Simulation summary

Within r2SCAN+rVV10, Na₄P₂Zn (R3̄m, #166) is found to have an effective mass of holes in the a–b plane of 1.3 m₀ and a hole effective mass along [001] of 2.1 m₀.

Within r2SCAN, AgF₈Tl₂ (C2/m, #12) is found to have a mh* at 14° from [101] of 1.6 m₀, a hole effective mass along the b axis of 6.4 m₀ and a mh* at 19° from [101̄] of 9.3 m₀.

FKMo₂O₆ (C2/c, #15) was studied in r2SCAN, where its hole effective mass mh* at 26° from the (001) normal equals 5.0 m₀, its hole effective mass along the b axis equals 5.8 m₀ and its mh* at 5° from [101̄] equals 17 m₀.

F₂In₂O₅Sr₃ (I4/mmm, #139) was studied in r2SCAN, where its effective mass of holes in the a–b plane equals 0.53 m₀.